Task: estimate the r²SCAN+U result for murdochite-type MnNi₆O₈.
Answer: theoretical density 6.14 g/cm^3 and E_hull (compound itself excluded from the hull) 1 meV atom⁻¹

Task: estimate the r2SCAN result for NiLa₄Sb₄ in No. 71.
Answer: theoretical density 6.42 g/cm^3, E_hull (compound itself excluded from the hull) 48 meV atom⁻¹, cohesion energy 4.71 eV/atom and DOS at E_F 0.12 per eV per atom

Task: estimate the PBE result for V₂ZrN₂ in No. 166.
Answer: theoretical density 6.49 g/cm^3, E_hull (compound itself excluded from the hull) 186 meV atom⁻¹, cohesion energy 6.60 eV/atom and DOS at E_F 0.68 per eV per atom

Q: What does r²SCAN+rVV10 give for LiAs₄O₆I in No. 191?
A: The theoretical density is 4.15 g/cm^3 and the cohesion energy is 3.96 eV/atom.

Q: What does r²SCAN+rVV10 give for Na2(NO3)Br in Pnma?
A: The theoretical density is 2.77 g/cm^3, the E_hull (compound itself excluded from the hull) is 20 meV atom⁻¹ and the cohesion energy is 3.69 eV/atom.

Task: estimate the r2SCAN result for TlMgCa₂ in No. 225.
Answer: theoretical density 4.41 g/cm^3, E_hull (compound itself excluded from the hull) 14 meV atom⁻¹, cohesion energy 2.32 eV/atom and DOS at E_F 0.46 per eV per atom

Task: estimate the r²SCAN+rVV10 result for CrCsI₃ in No. 60.
Answer: theoretical density 4.85 g/cm^3, E_hull (compound itself excluded from the hull) -7 meV atom⁻¹ and cohesion energy 2.87 eV/atom

Q: What does r²SCAN+rVV10 give for GaPBr₄Cl₄ in No. 115?
A: The theoretical density is 3.21 g/cm^3 and the cohesion energy is 2.62 eV/atom.

Task: estimate the r²SCAN+rVV10 result for CePbBa₂O₆ in No. 148.
Answer: theoretical density 7.33 g/cm^3, E_hull (compound itself excluded from the hull) -11 meV atom⁻¹ and cohesion energy 5.66 eV/atom

Task: estimate the r2SCAN result for Mn₂Li₃CAs₂ in No. 12.
Answer: theoretical density 3.67 g/cm^3, E_hull (compound itself excluded from the hull) 37 meV atom⁻¹ and cohesion energy 3.62 eV/atom

Q: What does r2SCAN give for LaGe₃ in No. 166?
A: The theoretical density is 6.75 g/cm^3, the E_hull (compound itself excluded from the hull) is 98 meV atom⁻¹, the cohesion energy is 4.36 eV/atom and the DOS at E_F is 0.43 per eV per atom.

Q: What does r²SCAN+U give for TcFe₂MnO₆ in No. 146?
A: The theoretical density is 5.62 g/cm^3 and the E_hull (compound itself excluded from the hull) is 22 meV atom⁻¹.

Task: estimate the r2SCAN result for Al₃MgY₂ in No. 166.
Answer: theoretical density 3.67 g/cm^3, E_hull (compound itself excluded from the hull) 24 meV atom⁻¹, cohesion energy 3.90 eV/atom and DOS at E_F 0.60 per eV per atom

Q: What does r2SCAN give for LaYO3 in P21/m?
A: The theoretical density is 6.13 g/cm^3, the E_hull (compound itself excluded from the hull) is 40 meV atom⁻¹ and the cohesion energy is 7.05 eV/atom.

Task: estimate the r²SCAN+rVV10 result for Al₂ScN₃ in No. 160.
Answer: theoretical density 3.55 g/cm^3 and cohesion energy 6.05 eV/atom

Task: estimate the r2SCAN result for Mn₃MgAs₂ in No. 189.
Answer: theoretical density 5.75 g/cm^3, E_hull (compound itself excluded from the hull) 94 meV atom⁻¹, cohesion energy 3.23 eV/atom and DOS at E_F 0.32 per eV per atom